DFT results

crystal, space group, case, experiment, functional, remark, result
tetraindium triselenide, #58, p-type carriers, -, HSE06 + SOC, -, thermopower at 300 K for a doping level of 1e+18 cm⁻³ 369 μV/K; thermopower at 300 K for a doping level of 1e+19 cm⁻³ 176 μV/K; thermopower at 300 K for a doping level of 1e+20 cm⁻³ 43 μV/K
manganese hexafluorotitanate, #2, -, -, GGA-PBEsol, doubtful, hole effective mass (harmonic mean over directions) 1.572 m_e
Fe2P2O7·2H2O, #14, -, -, r2SCAN+U, -, rigidity modulus 32.4 GPa; Young's modulus 83.1 GPa; Poisson's ratio ν 0.28; ρ 3.17 g/cm³; inverse volume compressibility 62.3 GPa; universal elastic anisotropy index 0.67
ThU3C4, #65, -, -, r²SCAN, the magnetic order is undecided, net magnetization 0.02 μB per atom
C10H14O5, #2, -, -, r2SCAN+rVV10, -, conduction-band density-of-states effective mass 14 m_e; conduction-band effective DOS at 300 K 1.4e+21 cm⁻³; ΔE to next CB 0.05 eV; hole effective mass 12 m_e; hole DOS mass mdh 8.9 m_e; effective DOS Nv (T = 300 K) 6.7e+20 cm⁻³
NaInCr2O8·2H2O, #12, p-type carriers, -, r2SCAN + SOC, -, thermopower at 300 K for a doping level of 1e+18 cm⁻³ 686 μV/K; thermopower at 300 K for a doping level of 1e+19 cm⁻³ 489 μV/K; thermopower at 300 K for a doping level of 1e+20 cm⁻³ 296 μV/K; thermopower at 300 K for a doping level of 1e+21 cm⁻³ 134 μV/K
Mg2GeSiN4, #31, -, -, r²SCAN, -, root-mean-square displacement of Mg along one axis at 0 K 0.048 angstrom; root-mean-square displacement of Ge along one axis at 0 K 0.033 angstrom; root-mean-square displacement of Si along one axis at 0 K 0.039 angstrom; root-mean-square displacement of N along one axis at 0 K 0.049 angstrom
211 MAX phase Zr2AlC, -, -, density = 5.3 g/cm³ (theoretical density from lattice parameters), r²SCAN, -, ρ 5.29 g/cm³; energy relative to competing phases 49 meV per atom; cohesive energy (E_coh) 6.38 eV atom⁻¹; density of states at the Fermi energy 0.29 per eV per atom